Calculated properties

## calcium palladium aluminum germanide CaPdAlGe2 (I-4m2)
r2SCAN results
calculated electronic band gap: 0.00 eV

## Y6GaAl5 intermetallic (Cmmm)
r2SCAN results
per-atom electron population of the occupied Y(4d) states: 2.2
mean energy of the filled yttrium 4d states measured from the Fermi level: -2.18 eV
per-atom electron population of the occupied Ga(4s) states: 1.2
mean energy of the filled gallium 4s states measured from the Fermi level: -6.59 eV
per-atom electron population of the occupied Ga(4p) states: 2.2
mean energy of the filled gallium 4p states measured from the Fermi level: -2.26 eV

## zirconium rhodium silicide Zr4RhSi (P4/mcc)
r2SCAN results
unscreened Drude plasma energy: 2.65 eV
minimum unscreened ħω_p over polarizations: 2.25 eV
lowest plasmon energy: 15.78 eV
negative of the ratio of the real to the imaginary part of the permittivity at 633 nm: 0.16
solar absorptance αs (opaque): 40 %
VLT (10 nm film): 23 %

## monoclinic gallium oxide, N_O–Be_Ga center
PBE0 results
remark: Be_Ga–N_O(+4) has rearranged away from the named sites; Be_Ga–N_O(+4) may not be converged; the host may rearrange around Be_Ga–N_O(+3); the host may rearrange around Be_Ga–N_O(+4)
transition level (+4/+3) above Ev: 1.65 eV